formula, symmetry, method, result
Co2Ni5Cu, No. 71, r2SCAN meta-GGA, plasma frequency 5.55 eV; rms Fermi velocity 3.83 ×10⁵ m/s; resistivity times mean free path 8.96 ×10⁻¹⁶ Ω m²; lowest plasma frequency 4.94 eV; highest plasma frequency 6.56 eV; resistivity times mean free path along best axis 5.60 ×10⁻¹⁶ Ω m²
Ti4As3, No. 220, r2SCAN meta-GGA, plasma frequency 2.56 eV; rms Fermi velocity 2.22 ×10⁵ m/s; resistivity times mean free path 17.9 ×10⁻¹⁶ Ω m²